Simulation summary

Task: estimate the r2SCAN result for Ca2PdGa5 [Cmcm].
Answer: mean Bader basin volume (Ca) 14.1 Å³, mean Bader basin volume (Pd) 28.4 Å³ and mean Bader basin volume (Ga) 20.8 Å³